Calculations on As2 O6 Pb1 in P-31m with LAK yield a cell volume (Z = 1) of 117.0 Å³ and a volume per atom of 13.00 Å³.
Calculations on strontium stannate (SrSnO3) in C2/m with PET-OMat-S (machine-learned potential) yield a unit cell volume of 309.6 Å³ and a number of atoms in the cell of 20.
Calculations on Cs3 I4 Tl1 in Im-3m with r2SCAN+rVV10 yield a volume of the conventional unit cell of 709.1 Å³, a number of atoms in the cell of 16 and a volume per atom of 44.32 Å³.
Calculations on Al2 O6 Pb1 Zr1 in P4/mmm with GGA-PBE yield a unit cell volume (Z = 1) of 104.1 Å³.
With GGA-PBEsol, we obtain for Al1 Ba1 Pd2 in P63/mmc a unit cell volume of 184.4 Å³ and a number of atoms in the cell of 8.
With r²SCAN, we obtain for Au6 Cu2 Ti3 Zr1 in I4mm a cell volume of 397.3 Å³, a number of formula units Z of 2 and a volume per atom of 16.55 Å³.
Calculations on WMnS2Se2 in P3m1 with rev-vdW-DF2 yield a volume of the conventional unit cell of 110.3 Å³ and a number of atoms in the cell of 6.
With r²SCAN, we obtain for Ca2 Ga9 Ru5 in I4/mmm a conventional cell volume (Z = 2) of 504.3 Å³.
Calculations on L12 LaPd3 in Pm-3m with PET-MAD-S 1.6 (machine-learned potential) yield a cell volume (Z = 1) of 73.98 Å³ and a volume per atom of 18.50 Å³.
With GGA-PBE, we obtain for silver (Ag) a volume of the conventional unit cell (4 atoms) of 72.42 Å³.
Calculations on Mn2Pd6Cu in Fmmm with r²SCAN yield a unit cell volume (36 atoms) of 520.2 Å³.
With r²SCAN, we obtain for S6 Sb1 Ta3 in Cm a unit cell volume (20 atoms) of 407.6 Å³ and a volume per atom of 20.38 Å³.